Computed values

1. CeVAsO (space group P4/nmm): r²SCAN D(EF) 0.56 per eV per atom
2. AuCaZn5 (space group Pnma, #62): r²SCAN D(EF) 0.16 per eV per atom
3. Cu4Sc3Sn2 (space group P-62m, #189): r²SCAN D(EF) 0.61 per eV per atom
4. C2SiSnZr4 (space group P-6m2, #187): r²SCAN D(EF) 0.31 per eV per atom
5. CaCu4Si3 (space group P4/mmm, #123): r²SCAN D(EF) 0.33 per eV per atom
6. BiNb6Sb (space group Pm-3, #200): r²SCAN D(EF) 0.32 per eV per atom
7. As2GaNi8 (space group C2/m, #12): r²SCAN D(EF) 0.68 per eV per atom
8. CaMgIn (space group I4/mmm): r²SCAN D(EF) 0.56 per eV per atom
9. Cl8Cs3Ni2 (space group C2, #5): r²SCAN+U+rVV10 D(EF) 0.36 per eV per atom
10. Pd10Au11Sn3 (space group P4mm): r²SCAN D(EF) 0.21 per eV per atom
11. iodine pentachloride (ICl5) (space group Pm, #6): r²SCAN+rVV10 D(EF) 0.29 per eV per atom
12. EuIn2Rh (space group Cmcm, #63): r²SCAN D(EF) 0.71 per eV per atom
13. CaPt4Bi (space group F-43m): r²SCAN D(EF) 0.79 per eV per atom
14. Sr2Pt3SnGe4 (space group P-4m2): r²SCAN D(EF) 0.37 per eV per atom
15. Cu2ScZn10 (space group Fmmm, #69): r²SCAN D(EF) 0.35 per eV per atom
16. Br2Cu3F6Sn (space group C2/m, #12): r²SCAN+U D(EF) 0.18 per eV per atom
17. BaFNb4O5 (space group P4/mmm, #123): r²SCAN D(EF) 0.18 per eV per atom
18. Cu3Zn (space group P63/mmc, #194): r²SCAN D(EF) 0.25 per eV per atom
19. Ag3TiZn12 (space group P4/mmm, #123): r²SCAN D(EF) 0.28 per eV per atom
20. BiMg3Pd12 (space group P4/mmm, #123): r²SCAN D(EF) 0.72 per eV per atom
21. Au3CoZn4 (space group P4/mmm, #123): r²SCAN D(EF) 0.26 per eV per atom
22. Ca2MgZn16 (space group R3m, #160): r²SCAN D(EF) 0.32 per eV per atom
23. LaPd5Sn (space group P4/mmm, #123): r²SCAN D(EF) 0.17 per eV per atom
24. BaPt2AlSn (space group P21/m): r²SCAN D(EF) 0.63 per eV per atom
25. Cu9Ni2Pd (space group P4/mmm, #123): r²SCAN D(EF) 0.44 per eV per atom
26. Ni3S16Ta4 (space group C2/m, #12): r²SCAN+rVV10 D(EF) 0.17 per eV per atom
27. As2CaNi2 (space group P-3m1, #164): r²SCAN D(EF) 0.58 per eV per atom
28. CIn2NTi4 (space group P-3m1, #164): r²SCAN D(EF) 0.42 per eV per atom
29. Ac4Ir2S (space group R-3m, #166): r²SCAN+rVV10 D(EF) 0.15 per eV per atom
30. MgNi8 (space group I4/mmm): r²SCAN D(EF) 1.03 per eV per atom
31. SrAl (space group R-3m): r²SCAN+rVV10 D(EF) 0.40 per eV per atom
32. Ga3La4Pt (space group Pmm2, #25): r²SCAN D(EF) 0.84 per eV per atom